compound & space group & case & functional & calculated bandgap [eV] & lab value \\
\hline
triclinic C$_{18}$H$_{12}$BrN$_{5}$O & P$\bar{1}$, no. 2 & - & HSE06 hybrid DFT & 4.12 & - \\
hexagonal ordered Mg$_{0.5}$Zn$_{0.5}$O & P$\bar{6}$m2, no. 187 & under 1.5 GPa & HSE06@PBE & 3.04 & Mg0.5Zn0.5O (alloy): band gap = 4.5 eV (film) \\
Li2TeCl6 & P-31m & - & HSE06 hybrid DFT & 3.43 & - \\
tetragonal Al$_{5}$PtCd & P4/mmm, no. 123 & - & HSE06 hybrid DFT & 0.00 & - \\